Calculated properties

Calculations on AuP2O6 (No. 15) with r2SCAN meta-GGA yield a P–O nearest-neighbor distance of 1.49 Å and an Au–O nearest-neighbor distance of 2.12 Å.
Calculations on LaCuTeS (No. 166) with r²SCAN+rVV10 yield a Cu–Te nearest-neighbor distance of 2.68 Å and a La–S nearest-neighbor distance of 2.77 Å.
Calculations on La3RhGa2 (No. 62) with r2SCAN meta-GGA yield a Rh–Ga nearest-neighbor distance of 2.61 Å, a La–Rh nearest-neighbor distance of 2.85 Å and a La–Ga nearest-neighbor distance of 3.11 Å.
With r²SCAN+rVV10, we obtain for Ni2PtTe6 (No. 12) a Ni–Te nearest-neighbor distance of 2.58 Å and a Pt–Te nearest-neighbor distance of 2.68 Å.
With r2SCAN meta-GGA, we obtain for ZnPt(CN)6 (No. 225) a C–N nearest-neighbor distance of 1.15 Å, a Pt–C nearest-neighbor distance of 2.01 Å and a Zn–N nearest-neighbor distance of 2.12 Å.
With r2SCAN meta-GGA, we obtain for CrMnB (C2/m) a distance between nearest boron atoms of 1.90 Å, a Mn–B nearest-neighbor distance of 2.17 Å and a Cr–B nearest-neighbor distance of 2.19 Å.
With r²SCAN+rVV10, we obtain for indium tribromide (No. 12) an In–Br nearest-neighbor distance of 2.69 Å.
Calculations on MoCr10C3 (Fm-3m) with r2SCAN meta-GGA yield a Cr–C nearest-neighbor distance of 2.13 Å and a Mo–Cr nearest-neighbor distance of 2.52 Å.